DFT results

crystal; symmetry; functional; result
La2Rh3; Fdd2; DFT (r2SCAN); unit-cell volume (Z = 8) 854.0 Å³
MoP₂H; R3̄m; r²SCAN+rVV10; "unit-cell volume (hexagonal axes, Z = 6) 350.9 Å³; volume per atom 14.62 Å³"
Sc-Ni-Cu compound ScNi₄Cu; F4̄3m; DFT (LDA); "unit-cell volume (Z = 4) 279.8 Å³; volume per atom 11.66 Å³"
titanium niobium molybdenum silicide Ti₂NbMoSi₄; Pmm2; DFT (PBEsol); "unit-cell volume 118.9 Å³; number of atoms in the cell 8"